| compound | symmetry | system | theory | remark | result |
|---|---|---|---|---|---|
| (10-1)-oriented La6Ir3Pd surface | P2_1/m | - | DFT (r2SCAN) | - | E_surf 0.64 J m-2 |
| Sr2Pd4AgBi3 | P-4m2 | - | r2SCAN+rVV10 | - | per-atom electron population of the occupied Bi(6p) states 3.8; occupied Bi 6p band center relative to the Fermi level -3.03 eV |
| MnNi15As4 | P4/mmm | - | DFT (r2SCAN) | - | net magnetization 0.56 T; spin polarization at EF -32 % |
| Ga3PSe3 | Pmn2_1 | - | DFT (r2SCAN) | - | highest polar longitudinal optical phonon frequency 390 cm-1 |
| Cu5Au6Zn | P2/m | - | DFT (r2SCAN) | - | plasma frequency 8.34 eV; Fermi velocity vF (rms) 11.7 ×10⁵ m/s; product of electrical resistivity ρ and carrier mean free path λ 8.52 ×10⁻¹⁶ Ω m²; smallest principal plasma frequency 8.03 eV; largest principal plasma frequency 8.58 eV; product of bulk resistivity and mean free path (ρ0λ) along the optimal axis 8.00 ×10⁻¹⁶ Ω m² |
| Na2Zn3SnAs4 | Cm | - | DFT (r2SCAN) | - | average volume of sodium atoms by Bader partitioning 10.0 Å^3; average volume of zinc atoms by Bader partitioning 16.2 Å^3; average volume of tin atoms by Bader partitioning 23.8 Å^3; average volume of arsenic atoms by Bader partitioning 33.2 Å^3 |
| TlCuSiTe3 | P222_1 | - | r2SCAN+rVV10 | - | average volume per atom 28.7 Å³ per atom |
| C14H28MnN2O12S2 | P-1 | - | r2SCAN+rVV10 | - | me* 2.60 m₀ |
| Sc2HfIr3 | P4/mmm | (110) surface, 8.8 Å film | vdW-DF-cx | doubtful: it includes the strain energy of another functional's geometry | E_surf 2.35 J m-2 |
| CsSb2F11 | P2_1/c | - | DFT (r2SCAN) | - | enthalpy of formation -2.64 eV per atom |
| YMg2Al5 | I4/mmm | - | DFT (r2SCAN) | - | spectral extent of optical hyperbolicity 0.00 eV; interband ε2 averaged over 800–2500 nm 59 |
| Ni5Zn2Ge | I4/mmm | - | DFT (r2SCAN) | - | enthalpy of formation -0.21 eV per atom |
| CaZnOSe | Pca2_1 | - | DFT (r2SCAN) | - | me* along c 0.25 m₀; conduction-band effective mass along b 0.25 m₀; electron effective mass me* along the a direction 0.27 m₀ |
| V4SiSe8 | F-43m | - | DFT (r2SCAN) | - | avg. on-site spring constant k of V 156 N/m; avg. on-site spring constant k of Si 184 N/m; avg. on-site spring constant k of Se 131 N/m |
| CsCuIF | P3m1 | - | r2SCAN+rVV10 | - | average volume of cesium atoms by Bader partitioning 37.1 Å^3; average volume of copper atoms by Bader partitioning 16.8 Å^3; average volume of iodine atoms by Bader partitioning 43.2 Å^3; average volume of fluorine atoms by Bader partitioning 15.9 Å^3 |
| Cd4S3Se | Pmm2 | - | hybrid DFT (HSE06) | - | calculated direct band gap 1.752 eV |
| In2GeS4 | Pnma | vacant germanium site, under the most favorable growth conditions for the defect | r2SCAN with HSE06 band edges | - | formation energy with the Fermi level at midgap 0.93 eV |
| FePtNi4 | Cmmm | - | DFT (r2SCAN) | - | net magnetic moment μ 1.09 μ_B/atom |
| V2MoO8(010) deposited on In2S3(001) | - | - | r2SCAN+rVV10 | - | work of interfacial separation 0.35 J m-2; shortest film–substrate distance 2.41 angstrom; interfacial dipole energy 0.29 eV |
| Ti6HfSiC4 | P-6m2 | cell parameters taken from Ti6AlSiC4 | HSE12s | - | electronic DOS in a window of about ±0.4 eV centered on the Fermi energy 0.322 states/eV per atom |
| Li3Ni2F7 | Cmc2_1 | - | r2SCAN+U | - | E_hull 25 meV per atom; density ρ 3.80 g cm⁻³ |
| MgHfCo2 | P4/mmm | - | r2SCAN+SOC | - | magnetocrystalline anisotropy constant 2.22 MJ/m³; magnetic anisotropy energy (MAE) 0.42 meV per magnetic atom |
| SnTaO3 | C2 | - | r2SCAN with HSE06 band edges | - | n-type doping limit below the CBM -1.48 eV |
| zinc-blende GaAs | F-43m | S on As's site next to Te on As's site | DFT (r2SCAN) | - | pairing energy ((S(As)–Te(As)) (q = +2) from S(As) (q = +1) + Te(As) (q = +1), positive means attraction) -0.26 eV |
| Co2Pt2O7 | Fd-3m | 600 K | r2SCAN+U | - | cubic force at classical thermal amplitudes (% of harmonic) 17; percent 4-phonon contribution to τ⁻¹ of heat-carrying phonons 12; Wigner coherence term as a percentage of total κL 19 |
| Hf2Cu2Zn | P4/mbm | - | DFT (r2SCAN) | - | DOS(EF) 0.58 per eV per atom |
| amorphous (Al0.87La0.13)2O3 | - | - | r2SCAN+rVV10 | a learned potential made the glass; this method failed its lab check; its conductivities tend to be low | Allen-Feldman thermal conductivity at 300 K 1.20 W m⁻¹ K⁻¹; thermal diffusivity at 300 K 0.510 mm²/s |
| Ca(H2PO4)2·H2O | P-1 | - | r2SCAN+rVV10 and r2SCAN | - | Fröhlich α (electrons) 2.92; polaron binding energy for electrons 212 meV; effective mass of the electron polaron 1.1 m₀; hole Fröhlich parameter αh 11.7; averaged LO-phonon energy ELO 70 meV |
| Zn2GeTe4 | I-42m | hole transport | HSE06+SOC | - | thermopower at 300 K for a doping level of 1e+18 cm⁻³ 470 μV K⁻¹; thermopower at 300 K for a doping level of 1e+19 cm⁻³ 278 μV K⁻¹; thermopower at 300 K for a doping level of 1e+20 cm⁻³ 113 μV K⁻¹; thermopower at 300 K for a doping level of 1e+21 cm⁻³ 32 μV K⁻¹ |
| WTiSiGe3 | Amm2 | - | DFT-PBEsol | - | minimum optical phonon frequency ω_min at the Γ point (imaginary modes negative) 124.6 cm-1; λ 0.298; electronic mean free path ℓ at 300 K 10.09 nm |
| C15H16O2S | P-1 | - | r2SCAN+rVV10 | - | electric field gradient Vzz at S 16.3 ×10²¹ V/m²; electric field gradient asymmetry η at the sulfur nucleus 0.46; magnitude of e²qQ/h at the S site 27.4 MHz; position of the highest-frequency peak in the sulfur NQR spectrum 14.2 MHz |
| ScNi4Ir | F-43m | - | DFT (r2SCAN) | - | average volume per atom 12.4 Å³ per atom |